## orthorhombic GaIn$_{2}$BSb$_{2}$As$_{2}$ [Pmm2, no. 25]
DFT-PBEsol results
remark: without LO-TO splitting
highest zone-center phonon: 533 cm-1

## cubic Pb$_{3}$P$_{2}$S$_{8}$ [P2$_{1}$3, no. 198]
r2SCAN+rVV10 results
mean Bader charge (Pb): 1.17 e
mean Bader charge (P): 1.54 e
mean Bader charge (S): -0.82 e

## cubic MgBiF$_{6}$ [Fm-3m, no. 225]
DFT-r2SCAN results
density: 4.17 g/cm³
cohesive energy: 3.90 eV/atom

## B2 cesium auride
DFT-r2SCAN results
density: 6.97 g/cm³
energy above competing phases: 6 meV/atom
measured: density = 7.065 g/cm³ (CsCl type)